First-principles data

tetragonal Sc$_{5}$BeAl$_{4}$ (space group P4/mmm); DFT-r2SCAN; interband contribution to ε$_{2}$ at 0.5 eV 19; interband contribution to ε$_{2}$ at 0.75 eV 18; interband contribution to ε$_{2}$ at 1 eV 21; interband contribution to ε$_{2}$ at 1.25 eV 30; interband contribution to ε$_{2}$ at 1.5 eV 32; interband contribution to ε$_{2}$ at 2 eV 25
ScCoPt2 (space group P4/mmm); DFT-r2SCAN; interband contribution to ε$_{2}$ at 3 eV 21; interband contribution to ε$_{2}$ at 5 eV 8.7
tetragonal SrScB$_{12}$ (space group P4/mmm); DFT-r2SCAN; interband contribution to ε$_{2}$ at 0.5 eV 7.9; interband contribution to ε$_{2}$ at 0.75 eV 1.2; interband contribution to ε$_{2}$ at 1 eV 1.1; interband contribution to ε$_{2}$ at 1.25 eV 6.5; interband contribution to ε$_{2}$ at 1.5 eV 3.8; interband contribution to ε$_{2}$ at 2 eV 5.5
Mg4IrPtGe2 (space group P-6m2); DFT-r2SCAN; interband contribution to ε$_{2}$ at 0.5 eV 12; interband contribution to ε$_{2}$ at 0.75 eV 23; interband contribution to ε$_{2}$ at 1 eV 16; interband contribution to ε$_{2}$ at 1.25 eV 19; interband contribution to ε$_{2}$ at 1.5 eV 12; interband contribution to ε$_{2}$ at 2 eV 17
orthorhombic Ca$_{6}$Ag$_{5}$Ga (space group Cmmm); DFT-r2SCAN; interband contribution to ε$_{2}$ at 0.5 eV 97; interband contribution to ε$_{2}$ at 0.75 eV 39; interband contribution to ε$_{2}$ at 1 eV 14; interband contribution to ε$_{2}$ at 1.25 eV 7.4; interband contribution to ε$_{2}$ at 1.5 eV 6.4; interband contribution to ε$_{2}$ at 2 eV 5.3
orthorhombic Ca$_{3}$Ni$_{2}$Zn$_{9}$ (space group Immm); DFT-r2SCAN; interband contribution to ε$_{2}$ at 0.5 eV 121; interband contribution to ε$_{2}$ at 0.75 eV 59; interband contribution to ε$_{2}$ at 1 eV 40; interband contribution to ε$_{2}$ at 1.25 eV 25; interband contribution to ε$_{2}$ at 1.5 eV 19; interband contribution to ε$_{2}$ at 2 eV 16
CoNiPd (space group I4mm); DFT-r2SCAN; interband contribution to ε$_{2}$ at 3 eV 12; interband contribution to ε$_{2}$ at 5 eV 5.1
tetragonal BaMgRuP (space group P4/nmm); r2SCAN+rVV10; interband contribution to ε$_{2}$ at 0.5 eV 33; interband contribution to ε$_{2}$ at 0.75 eV 24; interband contribution to ε$_{2}$ at 1 eV 22; interband contribution to ε$_{2}$ at 1.25 eV 17; interband contribution to ε$_{2}$ at 1.5 eV 14; interband contribution to ε$_{2}$ at 2 eV 10
ErPt2Si2 (space group P4/nmm); DFT-r2SCAN; interband contribution to ε$_{2}$ at 0.5 eV 41; interband contribution to ε$_{2}$ at 0.75 eV 21; interband contribution to ε$_{2}$ at 1 eV 17; interband contribution to ε$_{2}$ at 1.25 eV 18; interband contribution to ε$_{2}$ at 1.5 eV 18; interband contribution to ε$_{2}$ at 2 eV 11
Y6C4Te (space group Cmcm); DFT-r2SCAN; interband contribution to ε$_{2}$ at 3 eV 7.7; interband contribution to ε$_{2}$ at 5 eV 6.6
cubic Cu$_{3}$HfSe$_{4}$ (space group P$\bar{4}$3m); DFT-r2SCAN; interband contribution to ε$_{2}$ at 3 eV 0.76; interband contribution to ε$_{2}$ at 5 eV 5.6
monoclinic Sc$_{4}$Sb$_{2}$PSe (space group P2/m); DFT-r2SCAN; interband contribution to ε$_{2}$ at 3 eV 12; interband contribution to ε$_{2}$ at 5 eV 8.0
orthorhombic Mo$_{2}$CoNi (space group Pmmm); DFT-r2SCAN; interband contribution to ε$_{2}$ at 3 eV 29; interband contribution to ε$_{2}$ at 5 eV 10
monoclinic BaNi$_{3}$Si$_{2}$ (space group C2/m); DFT-r2SCAN; interband contribution to ε$_{2}$ at 0.5 eV 88; interband contribution to ε$_{2}$ at 0.75 eV 42; interband contribution to ε$_{2}$ at 1 eV 28; interband contribution to ε$_{2}$ at 1.25 eV 21; interband contribution to ε$_{2}$ at 1.5 eV 19; interband contribution to ε$_{2}$ at 2 eV 12
tetragonal La$_{2}$ScIr$_{3}$Ge$_{4}$ (space group P$\bar{4}$m2); DFT-r2SCAN; interband contribution to ε$_{2}$ at 3 eV 11; interband contribution to ε$_{2}$ at 5 eV 10
tetragonal Sc$_{4}$Ir$_{3}$Ga (space group P4/mmm); DFT-r2SCAN; interband contribution to ε$_{2}$ at 0.5 eV 48; interband contribution to ε$_{2}$ at 0.75 eV 65; interband contribution to ε$_{2}$ at 1 eV 50; interband contribution to ε$_{2}$ at 1.25 eV 37; interband contribution to ε$_{2}$ at 1.5 eV 21; interband contribution to ε$_{2}$ at 2 eV 10